[DFT (PBEsol)] tetragonal AgNb₂ (space group I4/mcm): resistivity times mean free path, ρλ (along c) = 12.88 10⁻¹⁶ Ω m², Poisson's ratio (Hill average) = 0.379, longitudinal speed of sound in a polycrystal = 5.064 km/s, transverse speed of sound in a polycrystal = 2.234 km/s, elastic Debye temperature = 287.7 K
[DFT (PBEsol)] MgGa4 (space group I4/m): resistivity times mean free path, ρλ (along c) = 7.350 10⁻¹⁶ Ω m²